Simulation summary

compound; space group; method; result
CoMoN2; R3m; DFT-r2SCAN; "conventional cell volume (hexagonal axes) 114.5 Å³; number of formula units Z 3; volume per atom 9.540 Å³"
MgZn3O4; Cm; MACE-MPA-0 (machine-learned potential); "cell volume V 197.4 Å³; number of formula units Z 2"
MnCrWO6; P-1; r2SCAN+U; volume of the conventional unit cell (Z = 2) 189.9 Å³
ZrSnGe; Cmcm; DFT-r2SCAN; "unit cell volume 251.6 Å³; number of formula units Z 4"